Simulation summary

RaZrS3 in P63/mmc / r2SCAN with spin-orbit coupling / inversion energy by r2SCAN (negative if inverted) 0.29 eV